Computed values

Compound, Symmetry, Case, Functional, Remark, Result
La2Zn3Ge4, Cmce, -, r2SCAN, -, σ_abs/V for a small spherical nanoparticle in water at λ = 400–700 nm 12 μm²/μm³; σ_abs/V for a small spherical nanoparticle in water at λ = 700–1350 nm 3.9 μm²/μm³
BiNb6S8, P-3, -, r2SCAN, -, magnetic moment 0.00 μ_B/atom
TiSi/BeTe(001) Schottky junction, -, -, r2SCAN with HSE06 band edges, this method failed a lab check: a barrier's change between two contacts on one III–V crystal; this method failed a lab check: a barrier's change between two nitrides or other such compounds on Si or Ge, Schottky barrier to the conduction band 1.53 eV; Schottky barrier to the valence band 0.88 eV
Rh2InGa2, P4/mbm, -, r2SCAN, -, average Bader volume of Rh 17.8 Å^3; average Bader volume of In 17.4 Å^3; average Bader volume of Ga 12.6 Å^3
CsGaH4, P4_2/nmc, -, r2SCAN, -, mean Bader charge on cesium atoms 0.85 e; mean Bader charge on gallium atoms 1.03 e; mean Bader charge on hydrogen atoms -0.47 e
rubidium tetrachloropalladate (Rb2PdCl4), P4/mmm, fixed K2PdCl4 cell, AM05, doubtful, harmonic mean of the directional hole effective masses 2.930 m₀
EuInI3, Cmcm, -, r2SCAN+rVV10, -, "m*h,a 18 m₀; mh* along c 32 m₀"
ordered ZnSe0.875S0.125, F-43m, -, r2SCAN, -, specific heat at constant volume at 298 K 0.340 J/(g K)